crystal & symmetry & theory & unit cell volume (12 atoms) [Å³] \\
\hline
TiW₂NiGe₈ & Pm & vdW-DF & 210.3 \\